{"compound": "monoclinic silver(I) arsenate", "space_group": "C2/c", "method": "r2SCAN", "αe": 1.68, "electron-polaron binding energy Eb [meV]": 49, "electron polaron effective mass [m_0]": 0.71, "hole Fröhlich coupling constant": 3.08, "binding energy of the hole polaron [meV]": 93, "m* (hole polaron) [m_0]": 3.5}
{"compound": "tetragonal Hf4VFe5", "space_group": "P4/mmm", "method": "r2SCAN", "CIE L*": 76, "colour parameter a*": 0.00, "CIELAB yellow-blue coordinate b*": 2, "metric chroma C*ab": 2}
{"compound": "orthorhombic Ca4MgSi2N6", "space_group": "Fddd", "method": "r2SCAN", "low-frequency dielectric constant": 24.9}
{"compound": "tetragonal Y2HfSi2", "space_group": "P4/mbm", "method": "r2SCAN", "real part of the dielectric function at 633 nm": 5.9, "ε2 at 633 nm": 14}